Calculated properties

At the PET-MAD, Reuss's bound at 300 K, on a structure that the potential relaxed and DFT didn't level, α-molybdenum disilicide (I4/mmm, No. 139) shows a bulk modulus K of 181 GPa. As measured, it has a bulk modulus of 188.7 GPa (tetragonal, 298 K, about 95% dense, 5.966 g/cc).
According to DFT (r2SCAN), Mn2Os7 (P-3m1, No. 164) has a bulk modulus K of 314 GPa.
According to DFT (r2SCAN), As3Ge2Mg2P (C2, No. 5) has a bulk modulus K of 62 GPa.
According to DFT (r2SCAN), Ba2RhAu (Amm2) has a bulk modulus K of 31 GPa.
According to hybrid DFT (HSE06), NbNiRh (P63/mmc, No. 194) has a bulk modulus K of 253 GPa.
At the DFT (r2SCAN) level, SiY2 (P-62m, No. 189) shows a bulk modulus K of 70 GPa.
According to DFT (r2SCAN), CsN3O4 (Pca21) has a bulk modulus K of 14 GPa.
According to r2SCAN+rVV10, MnGaAlSe4 (I-4) has a bulk modulus K of 42 GPa.